HSE06 gives the Mo 3d5/2 core level of beta-molybdenum diboride a core-level binding energy referenced to the Fermi level of 227.10 eV.
r2SCAN with HSE06 band edges predicts that crystalline Zr3VN4 on amorphous HfO2 with 2 O/nm² between them (remark: a learned potential made the glass; doubtful) has a p-type Schottky barrier of 4.025 eV.
PBEsol+D3(BJ) predicts that CuHg2BS4 in I-4 has a cell volume per atom of 18.4 Å^3/atom.
SevenNet-0 (machine-learned potential) predicts that AgPdLaMg in R3m (remark: without LO-TO splitting) has a top zone-centre optical mode of 227 cm⁻¹.
r2SCAN predicts that Hf5Si3 on Si(110), with segregated Li has an interfacial energy σ of 0.76 J m-2.
r2SCAN predicts that In2Ca6NF in Fm-3m has a shear elastic modulus of 16 GPa and a Young's modulus (Y) of 43 GPa.
LAK predicts that Cd3PbS4 in Pm has a cell volume per atom of 28.8 Å^3/atom.
r2SCAN+rVV10 predicts that monoclinic Ba3P14(10-1) covered by trigonal SnS2(0001) has an ideal work of separation of 0.255 J m-2, a closest atomic contact across the interface of 2.11 Å and a potential step due to the interface dipole of 1.13 eV.
r2SCAN predicts that SnCd2GeN4 in I-4 (on the lattice of Zn2SnGeN4) (remark: without LO-TO splitting) has a top zone-centre optical mode of 879 cm⁻¹.
r2SCAN predicts that a self-trapped hole in Nb3TaLi4O12 in R3 has a self-trapping energy of 0.73 eV, a level position above the VBM of 2.08 eV, an energy cost of the lattice distortion of 1.35 eV and a hopping energy barrier E_hop of 0.20 eV.
HSE06 predicts that W on Ga's site in amorphous Ga2O3 (mean over sites) (remark: this method failed its lab check; a learned potential made the glass; often metastable) has a (+/0) donor level above the valence band of 3.93 eV, a (+/0) donor level below the conduction band of -0.18 eV, a (0/−) acceptor level above the valence band of 4.40 eV, a (0/−) acceptor level below the conduction band of -0.65 eV, a (2+/0) transition level above the valence band of 3.65 eV and a (2+/0) transition level below the conduction band of 0.09 eV.
r2SCAN gives Y3Sc2Al3O12 garnet a zz component of the Al electric-field-gradient tensor in its principal axis system of -1.73 ×10²¹ V/m², a η_Q(Al) of 0.00, a magnitude of e²qQ/h at the Al site of 6.13 MHz, a highest ν_NQR(Al) of 1.84 MHz, a zz component of the O electric-field-gradient tensor in its principal axis system of 2.32 ×10²¹ V/m² and a η_Q(O) of 0.65.
LDA predicts that scandium(III) telluride in Immm has a lowest zone-center optical phonon frequency (negative if imaginary) of 56.64 cm⁻¹.
r2SCAN+U gives ScMn3Bi4O12 in C2 a K_0 of 99 GPa.
r2SCAN+rVV10 predicts that 40.3In2O3–28.8ZnO–27.3MgO–3.6Ga2O3 glass (mol%) (remark: a learned potential made the glass) has a k_min(300 K) in the Cahill-Pohl model of 0.96 W/(m·K), a high-T Cahill-Watson-Pohl minimum thermal conductivity of 1.1 W/(m·K), a longitudinal sound velocity v_l of 5.29 km s⁻¹ and a shear-wave velocity V_S of 2.67 km s⁻¹.
r2SCAN gives MnPd8Al2 in C2/m a C11 of 247 GPa, a C12 of 142 GPa, a C13 of 104 GPa, a C22 of 221 GPa, a C23 of 136 GPa and a C33 of 255 GPa.
r2SCAN gives TiPt2 in Immm a cell volume per atom of 15.2 Å^3/atom.
HSE06 gives MoLaO3 in Pnma a calculated band gap E_g of 2.59 eV.
PET-OMat-S (machine-learned potential) gives In6TeS12 in R-3 (remark: doubtful: it relaxed to a cell whose proportions differ from the given one's by over 8%) a lowest zone-center optical phonon frequency (negative if imaginary) of 46.12 cm⁻¹.
r2SCAN+rVV10 gives Bi4As3S in Pm a free-carrier plasma frequency of 4.54 eV, a r.m.s. Fermi speed of 7.75 ×10⁵ m/s, an electrical resistivity times electron MFP of 20.0 ×10⁻¹⁶ Ω m², a minimum plasma energy ħω_p of 3.33 eV, a maximum plasma frequency of 5.88 eV and a resistivity–mean free path product along the best axis of 13.4 ×10⁻¹⁶ Ω m².
r2SCAN gives Sn7Au4Sr3 in C2/m a cell volume per atom of 25.7 Å^3/atom.
r2SCAN predicts that barium hexafluorogermanate in R-3m has a C11 of 90.9 GPa, a C12 of 35.7 GPa, a C13 of 25.1 GPa, a C33 of 91.4 GPa, a C44 of 7.8 GPa and a C14 of -6.8 GPa.
HSE06 gives Sr4Li4As3P in Pm an electron effective mass m* of 0.44 m0.
r2SCAN+rVV10 gives LaBaAsO in Pmc2_1 a hole mass along the a-axis of 0.16 m0 and a m_h* along c of 0.57 m0.
r2SCAN+U gives dwornikite (NiSO4·H2O) (at 300 K) a size of cubic forces relative to harmonic forces in per cent for classical thermal motion of 14.
HSE06 predicts that Au2AgIn2Sn in P-4m2 (-1.5% biaxial strain in the (001) plane) (remark: doubtful) has an energy difference ΔE with respect to the unstrained lattice of 2.787 meV atom⁻¹.
r2SCAN gives Ir7Zr in Fm-3m (+2% uniaxial strain along [110], other dimensions held) an average nearest-neighbour interatomic distance of 2.760 Å, a distance from zirconium to the closest atom in its first coordination shell of 2.760 Å and a d_max from Zr to its first coordination shell of 2.816 Å.
r2SCAN+rVV10 gives AuSb2Xe2F12 in P-1 an electron effective mass at 14° from [01−1] of 16 m0.
r2SCAN+rVV10 gives amorphous Si oxynitride with 52% N (remark: a learned potential made the glass) a k_min(300 K) in the Cahill-Pohl model of 1.4 W/(m·K), a high-T Cahill-Watson-Pohl minimum thermal conductivity of 1.9 W/(m·K), a longitudinal sound velocity v_l of 8.50 km s⁻¹ and a shear-wave velocity V_S of 4.91 km s⁻¹.
r2SCAN+U predicts that K2NaNpCl6 in P21/c has an onset of opposite-spin states below the top of the valence band of 2.41 eV and an absolute difference between majority- and minority-spin CBM energies of 0.78 eV.
r2SCAN predicts that InPtF6 in P-1 has a Pugh's ductility index (B/G) of 1.72, a longitudinal sound velocity of 3.05 km s⁻¹, a transverse sound velocity of 1.74 km s⁻¹, a Debye velocity of 1.94 km s⁻¹, a T_Debye of 240 K and a κ_min of 0.63 W/(m·K).
r2SCAN gives GaInZnS4 in I-4 (at 300 K) a lattice thermal conductivity of 10 W/(m·K), a lattice contribution to thermal conductivity in the isotopically pure limit of 10 W/(m·K), a phonon thermal conductivity for a grain size of 100 nm of 4.3 W/(m·K), a lattice contribution to the thermal diffusivity of 6.3 mm²/s, a constant-volume volumetric heat capacity ρc_v of 1.64 MJ/(m³ K) and a mode-heat-capacity-weighted average anharmonic linewidth as a percentage of frequency of 1.1.